First-principles data

| formula | symmetry | method | result |
|---|---|---|---|
| D022 niobium trialuminide (NbAl3) | I4/mmm, No. 139 | PBEsol+DMFT | electronic specific-heat coefficient γ 1.648 mJ/(mol K²) |
| Bi1 Hf1 Sb1 Zr1 | P3̄m1, No. 164 | r²SCAN+rVV10 | energy above the hull (EAH) 72 meV/atom; atomization energy per atom 5.01 eV/atom; D(E_F) 0.35 per eV per atom; band value of the electronic specific heat coefficient 3.32 mJ/(mol K²); mass density 9.92 g/cc; energy of formation including the spin-orbit interaction -0.502 eV/atom |
| Y2Sc3Pt4 | P21/c | r2SCAN meta-GGA | energy above the hull (EAH) 0.0 meV/atom; atomization energy per atom 6.05 eV/atom; D(E_F) 0.67 per eV per atom; band value of the electronic specific heat coefficient 14.22 mJ/(mol K²); mass density 9.78 g/cc; energy of formation including the spin-orbit interaction -1.249 eV/atom |
| Zn-substituted AuSn (2 of 10 Sn sites) | - | r2SCAN meta-GGA | volume change on formation from the elements 3.07 %; enthalpy of formation -0.1805 eV/atom; signed distance to the convex hull of competing phases (negative if stable) 0.0178 eV/atom |
| LaSc2P3 | P-3m1 | r2SCAN meta-GGA | energy above the hull (EAH) 69 meV/atom; atomization energy per atom 5.36 eV/atom; D(E_F) 0.10 per eV per atom; band value of the electronic specific heat coefficient 1.44 mJ/(mol K²); mass density 4.12 g/cc |
| Ni1 Ru1 Y2 Zn1 | Imm2, No. 44 | PBEsol+DMFT | electronic specific-heat coefficient γ 9.165 mJ/(mol K²) |
| Bi3 Pd4 Sb1 Sr2 | P4̄m2, No. 115 | r²SCAN+rVV10 | energy above the hull (EAH) 21 meV/atom; atomization energy per atom 3.88 eV/atom; D(E_F) 0.43 per eV per atom; band value of the electronic specific heat coefficient 10.2 mJ/(mol K²); mass density 9.08 g/cc; energy of formation including the spin-orbit interaction -0.632 eV/atom |
| In1 Mn1 Ni6 | P4/mmm, No. 123 | r2SCAN meta-GGA | energy above the hull (EAH) 45 meV/atom; atomization energy per atom 4.31 eV/atom; D(E_F) 0.55 per eV per atom; band value of the electronic specific heat coefficient 10.32 mJ/(mol K²); mass density 9.09 g/cc |